First-principles data

1. orthorhombic V2PtSnSb2 [Cmcm]: DFT (r2SCAN) unit-cell volume 505.2 Å³, number of atoms in the cell 24
2. trigonal PtNiTe2 [P-3m1]: MACE-MPA-0 (machine-learned potential) unit-cell volume 82.74 Å³, number of atoms in the cell 4, volume per atom 20.68 Å³